Simulation summary

At the DFT-PBEsol level, B5Sb3As2 (space group Imm2) shows a volume of the unit cell (Z = 2) of 322.8 Å³ and a volume per atom of 16.14 Å³. At the DFT-PBE level, PrNiSn3 (space group Cmcm) shows a unit cell volume of 489.2 Å³, a number of formula units Z of 4 and a volume per atom of 24.46 Å³.